DFT results

PdPo7O16 [C2] / DFT (r2SCAN) / unit cell volume (96 atoms) 1342 Å³